Computed values

At the r2SCAN+rVV10 level, ordered KCaSb₀.₅P₀.₅ (P4mm, tetragonal) shows an electron mass (in the ab plane) of 1.1 m_e and an electron mass (along c) of 0.50 m_e.

According to r2SCAN+rVV10, CsErSiS₄ (P2₁2₁2₁, orthorhombic) has an electron mass (along b) of 0.81 m_e and an electron mass (along a) of 1.3 m_e.

At the r2SCAN+rVV10 level, C₁₅H₁₄Br₂N₂O₃ (P1̄, triclinic) shows an electron mass (at 4° from c) of 1.8 m_e, an electron mass (at 9° from [1−10]) of 24 m_e and an electron mass (at 13° from [110]) of 40 m_e.

According to r2SCAN+rVV10, C14H18Cl4MoN2 (C2/m) has an electron mass (along b) of 2.2 m_e and an electron mass (along c) of 15 m_e.

At the DFT-r2SCAN level, Cs3KAu4 (Pmmm) shows an electron mass (along c) of 0.24 m_e, an electron mass (along b) of 0.27 m_e and an electron mass (along a) of 0.53 m_e.

At the DFT-r2SCAN level, BiAlV₂O₈ (P3̄m1, trigonal) shows an electron mass (in the ab plane) of 1.3 m_e.

According to r2SCAN+rVV10, C₁₃H₁₂Br₂N₂OZn (P1̄, triclinic) has an electron mass (at 6° from a) of 12 m_e, an electron mass (at 6° from b) of 28 m_e and an electron mass (at 7° from the normal to the ab plane) of 34 m_e.

According to DFT-r2SCAN, Li2PaS3 (C2/m) has an electron mass (at 9° from [101]) of 1.7 m_e, an electron mass (at 7° from [10−1]) of 4.5 m_e and an electron mass (along b) of 4.6 m_e.

At the DFT-r2SCAN level, tetragonal terbium pyrogermanate shows an electron mass (in the ab plane) of 0.52 m_e and an electron mass (along c) of 0.37 m_e.

According to DFT-r2SCAN, LaAuS₂ (Pbcm, orthorhombic) has an electron mass (along c) of 0.29 m_e, an electron mass (along b) of 0.51 m_e and an electron mass (along a) of 3.5 m_e.

According to r2SCAN+rVV10, Rb₃As₂Br₉ (P3̄m1, trigonal) has an electron mass (in the ab plane) of 0.33 m_e and an electron mass (along c) of 0.40 m_e.

At the DFT-r2SCAN level, Sc6SeO12 (R-3) shows an electron mass (in the ab plane) of 1.4 m_e and an electron mass (along c) of 4.9 m_e.

At the r2SCAN+rVV10 level, C₁₂H₁₈Cl₂N₂PdS (P1̄, triclinic) shows an electron mass (at 19° from a) of 6.8 m_e and an electron mass (at 19° from [110]) of 9.1 m_e.

At the DFT-r2SCAN level, TbLuCu₂O₂Se₂ (P4mm, tetragonal) shows an electron mass (in the ab plane) of 0.22 m_e and an electron mass (along c) of 0.39 m_e.

According to r2SCAN+rVV10, CsNbS₄ (C2/c, monoclinic) has an electron mass (at 7° from the normal to the ab plane) of 0.45 m_e, an electron mass (at 7° from a) of 2.8 m_e and an electron mass (along b) of 19 m_e.

According to DFT-r2SCAN, SrPbTi₂O₆ (Amm2, orthorhombic) has an electron mass (along b) of 0.60 m_e and an electron mass (along a) of 0.61 m_e.

According to r2SCAN+U, BaV2(P2O7)2 (P-1) has an electron mass (at 2° from a) of 7.6 m_e.

At the DFT-r2SCAN level, Pr3UO6Cl3 (P63/m) shows an electron mass (in the ab plane) of 5.9 m_e and an electron mass (along c) of 6.2 m_e.

According to r2SCAN+rVV10, C₂₃H₃₈N₂O (C2, monoclinic) has an electron mass (along b) of 1.1 m_e, an electron mass (at 6° from a) of 1.3 m_e and an electron mass (at 6° from the normal to the ab plane) of 2.2 m_e.

At the DFT-r2SCAN level, CsGaMo2O8 (P-3m1) shows an electron mass (in the ab plane) of 3.2 m_e and an electron mass (along c) of 14 m_e.

At the DFT-r2SCAN level, Sr₂MgPaS₅ (Cmc2₁, orthorhombic) shows an electron mass (along c) of 0.70 m_e, an electron mass (along a) of 1.9 m_e and an electron mass (along b) of 2.6 m_e.

At the DFT-r2SCAN level, Ca₂ZnO₃ (Immm, orthorhombic) shows an electron mass (along a) of 0.36 m_e, an electron mass (along b) of 0.41 m_e and an electron mass (along c) of 0.42 m_e.

According to r2SCAN+rVV10, C₂₄H₃₀B₂N₂O₂ (P1̄, triclinic) has an electron mass (at 2° from a) of 1.2 m_e and an electron mass (at 6° from the normal to the ac plane) of 41 m_e.

According to DFT-r2SCAN, Cs₂Zr(AsO₄)₂ (P3̄, trigonal) has an electron mass (in the ab plane) of 0.64 m_e and an electron mass (along c) of 1.2 m_e.